Calculated properties

Al3Fe8Nb (P3m1); r²SCAN; energy above hull 125 meV/atom; cohesive energy 4.62 eV/atom; states at Fermi level 0.56 per eV per atom; unenhanced Sommerfeld coefficient 16.0 mJ/(mol K²); density 6.65 g/cm³
Cu6ZnGa (P-6m2); r²SCAN; energy above hull 0.0 meV/atom; cohesive energy 3.55 eV/atom; states at Fermi level 0.29 per eV per atom; unenhanced Sommerfeld coefficient 5.44 mJ/(mol K²); density 8.93 g/cm³
MgSrZn11 (C2/m); r²SCAN; energy above hull 99 meV/atom; cohesive energy 1.63 eV/atom; states at Fermi level 0.26 per eV per atom; unenhanced Sommerfeld coefficient 7.9 mJ/(mol K²); density 6.44 g/cm³
NSn3Zr5 (P6_3/mcm); r²SCAN; energy above hull 0.0 meV/atom; cohesive energy 5.73 eV/atom; states at Fermi level 0.50 per eV per atom; unenhanced Sommerfeld coefficient 10.62 mJ/(mol K²); density 7.67 g/cm³; formation energy with spin-orbit coupling -0.953 eV/atom